Ge5SnSe4Te2 [Pmm2, #25] / PBEsol / formation energy -0.1 eV per atom
Zr(0001) (P63/mmc) on a WS2(0001) (P63/mmc) substrate / r2SCAN+rVV10 / shortest distance across 2.59 Å / interface dipole -0.185 eV
C12H12Cl2N2O4S [P-1, #2] / r2SCAN+rVV10 / mean Bader basin volume (C) 10.3 Å³ / mean Bader basin volume (H) 4.2 Å³ / mean Bader basin volume (O) 16.7 Å³ / mean Bader basin volume (N) 13.0 Å³ / mean Bader basin volume (S) 3.6 Å³ / mean Bader basin volume (Cl) 27.7 Å³
SnSbBS4 [P21, #4] / r2SCAN and r2SCAN+rVV10 (remark: signs depend on the cell's orientation) / Pockels coefficient (r41) 0.26 pm/V / Pockels coefficient (r32) -0.14 pm/V
AgNO3 [R3c, #161], C-on-O substitution (C_O) / r2SCAN with HSE06 band edges / zero phonon line (hole capture at charge -1) 2.35 eV / relaxation energy (hole capture at charge -1) 0.56 eV / mean phonon energy (hole capture at charge -1) 60 meV / classical barrier to nonradiative capture (hole capture at charge -1) 1.44 eV / emission peak if radiative (hole capture at charge -1) 1.79 eV / emission width at 300 K (hole capture at charge -1) 0.47 eV
Cs3VS4 (cesium vanadium sulfide) [Pnma, #62] / r2SCAN+rVV10 / shear modulus 6.9 GPa / Young's modulus 18.6 GPa / Poisson ratio 0.34 / density 3.58 g/cm³ / hydrostatic bulk modulus 20.0 GPa / universal anisotropy index 0.36
Pd3B (palladium boride) [P6322, #182], (0001) surface, outermost layer 3 Pd, subsurface B / r2SCAN / work function 4.8 eV
tetragonal Pt2Si / HSE06 / lowest optical phonon at the zone centre (negative if imaginary) 140.2 cm⁻¹
Zr2O3 (zirconium oxide) [P-4m2, #115], (111) surface / PBEsol / surface energy 1.8 J/m²
rock-salt CaPo, n-type conduction / r2SCAN + SOC (remark: The undoped crystal's own electrons and holes change the coefficient by 10 μV/K or more up to 10¹⁸ per cm³ at 900 K, and the second set's often at heavier doping and lower temperature too. Those values hang on the gap, and on giving electrons and holes the same relaxation time. r2SCAN usually makes a gap too narrow. HSE06 gives these bands a gap of 1.21 eV) / Seebeck coefficient at 300 K (doping 1e+18 per cm³) -486 μV/K / Seebeck coefficient at 300 K (doping 1e+19 per cm³) -291 μV/K / Seebeck coefficient at 300 K (doping 1e+20 per cm³) -118 μV/K / Seebeck coefficient at 300 K (doping 1e+21 per cm³) -30 μV/K
hafnon (HfSiO4), H interstitial neighboring a N-on-O substitution (H_i–N_O) / HSE06 (remark: N_O–H_i(-2) is lower with its parts further apart) / metastable transition level above valence band (-1/-2) 4.88 eV / metastable transition level below conduction band (-1/-2) 2.36 eV
BiPd2F8 (bismuth palladium fluoride) [C2/m, #12] / r2SCAN+rVV10 / states at Fermi level with spin-orbit coupling 0.11 per eV per atom
MgPtO3 (magnesium platinum oxide) [R-3, #148], temperature: 300 / Boltzmann equation in PET-MAD, on a structure that the potential relaxed and DFT didn't / mean lattice thermal conductivity at 300 K by the Boltzmann equation in a learned potential 18.57 W/(m K) / lattice thermal conductivity in its best direction at 300 K by the Boltzmann equation in a learned potential 21.63 W/(m K) / lattice thermal conductivity in its worst direction at 300 K by the Boltzmann equation in a learned potential 12.46 W/(m K) / ratio of the best direction's lattice thermal conductivity to the worst's at 300 K by the Boltzmann equation in a learned potential 1.74 / mean lattice thermal conductivity with one isotope of each element at 300 K by the Boltzmann equation in a learned potential 18.75 W/(m K) / mean width of the phonons, as a share of their frequency, at 300 K by the Boltzmann equation in a learned potential 0.96 %
Ni2SnP (nickel tin phosphide) [Pnma, #62], (001) surface, outermost layer Ni (out of 4 Ni), subsurface SnP, 3 Ni (out of 4 Ni) and SnP / r2SCAN / outer atoms move out from slab middle (Ni) -0.20 Å
CuAl2(211) (I4/mcm) on a CdZnTe2(100) (P-4m2) [zincblende (110)] substrate / r2SCAN+rVV10 / shortest distance across 2.59 Å / interface dipole -0.263 eV
SrRh2P2 (strontium rhodium phosphide) [I4/mmm, #139], (001) surface, outermost layer P, subsurface 2 Rh / r2SCAN / work function 4.8 eV
TlUO3F [P21/m] / r2SCAN / electrons per atom (filled shells, Tl 6s) 1.9 / band centre from the valence band top (filled shells, Tl 6s) -2.59 eV / electrons per atom (filled shells, Tl 6p) 0.4 / band centre from the valence band top (filled shells, Tl 6p) -3.29 eV / electrons per atom (filled shells, U 6d) 1.6 / band centre from the valence band top (filled shells, U 6d) -3.70 eV
La4Bi2S9 (lanthanum bismuth sulfide) [Pnma, #62] / r2SCAN and r2SCAN+rVV10 / static dielectric constant 26
intermetallic ScZrBi [P4/nmm, #129] / N12 / density of states within about 0.2 eV of the Fermi level 0.913 states/eV per atom
MnP-type WP / r2SCAN / unscreened plasma energy of free electrons 3.65 eV / least unscreened plasma energy over polarisations 2.77 eV / lowest plasmon 23.79 eV / sunlight absorbed by an opaque piece 45 % / daylight through a 10 nm film 20 % / width of hyperbolic range 0.00 eV
CdZnSSe [Pmm2, #25] / SG4 (remark: doubtful) / mean electronic relative permittivity 6.970 / long-wavelength refractive index (mean over directions) 2.640
Ni3N(11-21) (P6322) deposited on CuBSe2(101) (I-42d) / r2SCAN+rVV10 with HSE06 band edges (remark: this method failed a lab check: a barrier's change between two metals on one substrate) / electron barrier 1.58 eV / hole barrier 0.763 eV
Y3Rh4Ga2 [C2/m] / r2SCAN / reflectance (450 nm) 51 % / reflectance (550 nm) 53 % / reflectance (633 nm) 55 % / reflectance (650 nm) 56 %
CaZrIr2Al [I-4m2] / r2SCAN / formation energy -0.8 eV per atom
I4/mmm Dy2O2Te(103) on C2/c MgGeO3(110) / r2SCAN+rVV10 with HSE06 band edges (remark: 4f levels left out) / valence offset (film less substrate) 3.47 eV / conduction offset (film less substrate) 0.556 eV
Pna21 ZnCl2(110) on Fd-3m ZnGa2O4(111) / r2SCAN+rVV10 with HSE06 band edges / valence offset (film less substrate) -0.921 eV / conduction offset (film less substrate) 0.227 eV
La2RhGe (lanthanum rhodium germanide) [P21/m, #11] / r2SCAN / wavelength (dip in reflectance) 480 nm / reflectance (dip in reflectance) 44 %
MgO (magnesium oxide) [Fm-3m, #225], C interstitial (C_i) / r2SCAN, against HSE06's band edges / defect's donor level, below the conduction-band bottom 3.62 eV / defect's acceptor level, above the valence-band top 5.33 eV / defect's deepest level, from the nearer band edge 2.93 eV
RuAl(111) (Pm-3m) on a ZnS(0001)A (P63mc) [4H polytype] substrate / r2SCAN+rVV10 (remark: this method failed a lab check: work of separation) / work of separation 2.29 J/m²
Pt3Si (platinum silicide) [C2/m, #12], Sb-on-Si substitution (Sb_Si), site fraction 1/8 / r2SCAN+SOC / density of states within about 0.4 eV of the Fermi level 0.307 states/eV per atom
tetragonal Heusler Pt2MnGa / r2SCAN / site moments (Pt) 0.19 μB / site moments (Mn) 3.99 μB / site moments (Ga) -0.04 μB
Li2Sm2Ge3 (lithium samarium germanide) [Cmcm, #63] / r2SCAN / elastic constant (C44) 45.2 GPa / elastic constant (C55) 70.1 GPa / elastic constant (C66) 55.6 GPa